First-principles data

Within r2SCAN, Au2Zr6Ti3N8 in P63/mmc is found to have a unit cell volume of 475.8 Å³ and a number of atoms in the cell of 38.
KBaYWO₆ in F4̄3m was studied in r2SCAN, where its unit cell volume equals 579.6 Å³ and its number of formula units Z equals 4.